Crystal  Symmetry  System  Method  Remark  Result
Nb2NiAl3  P6_3/mmc  -  HSE06  -  density of states within about 0.4 eV of the Fermi energy 0.295 states/eV per atom
Sc4InSiC2  P-6m2  -  r2SCAN  metallic, and in good metals electrons carry most of the heat  B/G ratio 1.51; longitudinal acoustic velocity 6.72 km s⁻¹; transverse speed of sound 3.98 km s⁻¹; Debye velocity 4.41 km s⁻¹; Debye temperature 506 K; amorphous limit of the lattice thermal conductivity 1.2 W/(m K)
Rb6PdGe4Cl24  C2/m  (11-2) facet  r2SCAN+rVV10  -  surface formation energy 0.15 J m⁻²
I4/mmm TaNi2(110) on F-43m AlP(110)  -  -  r2SCAN+rVV10  this method failed a lab check: work of separation  W_sep 2.56 J m⁻²